Computed values

When NiRhCuZn (F-43m) is calculated with DFT-r2SCAN, the magnetization is 0.15 T and the spin polarization ratio at the Fermi level is -65 %. We ran optB88-vdW on ScIrGa2 (Cmcm) (at 3 GPa) and found that its density of states N(E) averaged over approximately E<sub>F</sub> ± 0.2 eV is 0.606 states/eV per atom. When ZrSrSb<sub>2</sub> (R3m) is calculated with r2SCAN+rVV10, the formation energy per atom is -0.96 eV/atom. When keutschite (Cu<sub>2</sub>AgAsS<sub>4</sub>) is calculated with DFT-HSE06, the theoretical minimum direct band gap is 1.46 eV, the crystallographic density D<sub>x</sub> is 4.60 g/cm^3 and the signed distance to the hull of all other phases (positive above) is 0 meV/atom. When Sr2Ag4Sb3As (P-4m2) is calculated with r2SCAN+rVV10, the second-order elastic constant C<sub>11</sub> is 83.2 GPa, the second-order elastic constant C<sub>12</sub> is 53.1 GPa, the second-order elastic constant C<sub>13</sub> is 51.7 GPa, the second-order elastic constant C<sub>33</sub> is 101 GPa, the second-order elastic constant C<sub>44</sub> is 18.2 GPa and the second-order elastic constant C<sub>66</sub> is 19.1 GPa. When Ta2Si on Si(111), with segregated H is calculated with r2SCAN with HSE06 band edges (remark: this method failed its lab check), the n-type Schottky barrier height is 0.54 eV and the p-type Schottky barrier height is 0.58 eV. When W2RuPt (Pmmm) is calculated with MACE-MPA-0 (machine-learned potential), the bulk elastic modulus is 306 GPa. When Pt<sub>5</sub>MnSc<sub>4</sub> (P4/mmm) is calculated with DFT-r2SCAN, the ω<sub>p</sub> is 6.19 eV, the rms band velocity at the Fermi level is 7.32 ×10⁵ m/s, the interconnect figure of merit ρλ is 9.73 ×10⁻¹⁶ Ω m², the minimum unscreened plasma frequency is 5.61 eV, the ħω_p (max) is 6.47 eV and the figure of merit ρλ along the optimal transport axis is 9.04 ×10⁻¹⁶ Ω m². When NdOF (Pnma) is calculated with r2SCAN shifted to the HSE06 gap, the refractive index in the long-wavelength limit is 1.86, the high-frequency dielectric constant is 3.47, the refractive index n (λ = 589 nm) is 1.89, the birefringence in the long-wavelength limit is 0.008, the double refraction for 589 nm light is 0.008 and the ν<sub>d</sub> is 54. In experiments on NdOF (phase not stated), the refractive index is 1.82 (at 589 nm). We ran OFR2 on Al<sub>8</sub>CuRh<sub>2</sub> (C2/m) (remark: doubtful: it includes the strain energy of another functional's geometry) and found that its formation energy per atom is -0.45 eV/atom. When TaMgLaSrO<sub>6</sub> (Pc) is calculated with DFT-HSE06, the theoretical VBM–CBM gap is 5.83 eV. We ran SG4 on Bi<sub>2</sub>Ni (C2/m) (at p = 1.5 GPa) and found that its density of states N(E) averaged over approximately E<sub>F</sub> ± 0.2 eV is 0.438 states/eV per atom. We ran r2SCAN+rVV10 on LiCrTe2 (Fd-3m) and found that its magnetic moment is 0.75 μB/atom. We ran HSE06 + SOC on hole transport in Sb<sub>2</sub>Se<sub>3</sub> (P2<sub>1</sub>/m) and found that its Seebeck coefficient at 900 K and a carrier concentration of 1e+18 cm⁻³ is 132 uV/K, its Seebeck coefficient at 900 K and a carrier concentration of 1e+19 cm⁻³ is 279 uV/K, its Seebeck coefficient at 900 K and a carrier concentration of 1e+20 cm⁻³ is 138 uV/K and its Seebeck coefficient at 900 K and a carrier concentration of 1e+21 cm⁻³ is 85 uV/K. We ran DFT-r2SCAN on Pd2Ge (I4/mmm) (remark: metallic, and in good metals electrons carry most of the heat) and found that its κ<sub>el</sub> at 300 K from the Wiedemann–Franz relation is 100 W/(m K), its K/G is 3.88, its P-wave velocity V<sub>P</sub> is 4.63 km/s, its speed of sound (transverse waves) is 2.03 km/s, its Debye velocity is 2.29 km/s, its Θ<sub>D</sub> is 268 K and its minimal lattice thermal conductivity (k<sub>min</sub>) is 0.75 W/(m K). We ran DFT-r2SCAN on MgHfN2 (Pnma) and found that its rate of change of the band gap with pressure is -11.4 meV/GPa, its theoretical volumetric deformation potential of the energy gap is 1.88 eV, its theoretical direct-gap volume deformation potential a<sub>V</sub> is 1.42 eV and its hydrostatic bulk modulus is 164 GPa. We ran DFT-r2SCAN on Ga<sub>4</sub>PdRu<sub>2</sub> (I4/mmm) and found that its unscreened Drude plasma frequency ħω_p is 4.85 eV, its lowest unscreened intraband plasma energy over electric-field directions is 4.49 eV, its lowest-energy plasmon is 18.47 eV, its LSPR quality factor −ε′/ε″ (λ = 633 nm) is 0.16, its absorptance averaged over the solar spectrum in the opaque limit is 44 % and its luminous transmittance of a 10 nm thick film is 40 %. When RhThAs (P6<sub>3</sub>mc) is calculated with DFT-r2SCAN, the formation energy per atom is -1.31 eV/atom. When Mn<sub>9</sub>Te<sub>8</sub> (P1) is calculated with r2SCAN+rVV10, the distance between the nearest manganese and tellurium atoms is 2.68 Å. When In<sub>6</sub>Pd<sub>4</sub>La (I-42m) is calculated with DFT-r2SCAN, the ε<sub>2</sub> at 0.5 eV excluding the intraband (Drude) term is 37, the ε<sub>2</sub> at 0.75 eV excluding the intraband (Drude) term is 34, the ε<sub>2</sub> at 1 eV excluding the intraband (Drude) term is 42, the ε<sub>2</sub> at 1.25 eV excluding the intraband (Drude) term is 33, the ε<sub>2</sub> at 1.5 eV excluding the intraband (Drude) term is 24 and the ε<sub>2</sub> at 2 eV excluding the intraband (Drude) term is 26. When ZnNi4O5 (Immm) (at 300 K) is calculated with r2SCAN+U, the frequency at 50% cumulative lattice thermal conductivity is 65 1/cm and the frequency at 90% cumulative lattice thermal conductivity is 217 1/cm. When a neutral vacant Si site (Va<sub>Si</sub>) (next to 4 Si) in ordered Ge<sub>0.375</sub>Si<sub>0.625</sub> (I-42m) (64-site supercell, μ_Ge at the Ge-rich limit) is calculated with DFT-PBEsol (remark: doubtful), the E<sub>form</sub> is 3.41 eV. When a neutral Pd-on-Ga antisite (4-fold site) in Sr2Pd4Ga3Al (P-4m2) (40-atom cell) is calculated with DFT-PBEsol, the density of states N(E) averaged over approximately E<sub>F</sub> ± 0.4 eV is 0.525 states/eV per atom. We ran DFT-r2SCAN on Au<sub>3</sub>PSe<sub>2</sub>S<sub>2</sub> (Pmn2<sub>1</sub>) and found that its magnetic moment is 0.00 μB/atom.